Crystal, Symmetry, Functional, Remark, Result
SrMg₂(PO₄)₂, P3̄, PBE0, -, net moment 0.00 μB/formula unit
Na₃LiEu₂Si₈, Ima2, PBE+U, another spin order may be lower, magnetic moment 14.0 μB per formula unit
LiBeH3, C2/c, r²SCAN, -, magnetic moment 0.00 μB/formula unit
Ba₁₀As₂Se₇, P2₁/c, r²SCAN, -, total magnetic moment 0.00 μB per formula unit
CsScS₂, P6₃/mmc, r²SCAN+rVV10, -, total spin moment per formula unit 0.00 μB
Tl2LiFeF6, P-3m1, r²SCAN, another spin order may be lower, magnetic moment 5.0 μB/formula unit
HfGeH, Cmcm, r²SCAN, -, magnetic moment 0.00 μB/formula unit
KGe2V3O9, P63/mmc, r²SCAN+U, -, magnetic moment 0.00 μB per formula unit
GaSn2O3(BO3), P21/c, r²SCAN+rVV10, -, total spin moment 0.00 μB/formula unit
HfCr3N4, Pm-3m, r²SCAN, not the ground state, net magnetic moment 8.83 μB per formula unit
Sr₈CaAg₆, R3̄, r²SCAN, -, total spin moment per formula unit 0.00 μB
AuNi₂, I4/mmm, GGA-PBEsol, another spin order may be lower, total spin moment 1.08 μB/formula unit
HfTi₂N₂, Immm, r²SCAN, -, total magnetic moment 0.00 μB/formula unit
LiCoBO3, P-1, r²SCAN+U, -, magnetic moment 0.00 μB/formula unit
C-type Sc₂O₃, -, r²SCAN, -, total magnetization 0.00 μB per formula unit
Ti₂PTe₂, R3̄m, optB86b-vdW, -, total magnetic moment 0.00 μB/formula unit